Simulation summary

Within r2SCAN+rVV10 with HSE06 band edges, rhombohedral Sb(0001)/cubic LaN(100) (remark: this method failed a lab check: a barrier's change between two metals on one substrate) is found to have an n-type Schottky barrier of -0.22 eV and a p-type Schottky barrier of 0.87 eV.
Within r2SCAN+rVV10 with HSE06 band edges, P63/mmc Zn(0001) on F-43m HfPdSn(110) (remark: this method failed a lab check: a barrier's change between two metals on one substrate) is found to have an n-type Schottky barrier of 0.160 eV and a p-type Schottky barrier of 0.421 eV.